revPBE gives Na2PbO2 [C2/c] a unit cell volume (Z = 4) of 435.6 Å³.

GGA-PBEsol predicts that Ba2Au4AlGaGe2 [C222] has a unit cell volume of 448.1 Å³ and a number of formula units Z of 2.